Simulation summary

Formula	Symmetry	System	Theory	Electronic heat capacity coefficient γ [mJ/(mol K²)]
TiSnPtSe6	P312	at 6 GPa	PBEsol+DMFT	3.690
MoNi₉As₂	P4/mmm	+1.2% biaxial strain in the (110) plane	PBEsol+DMFT	54.41
Sc₃Co₂Ag₃	P6̄2m	-	PBEsol+DMFT	13.232
FeCu₂Ga₄	I4/mmm	on the lattice of FeCu2Al4	PBEsol+DMFT	16.121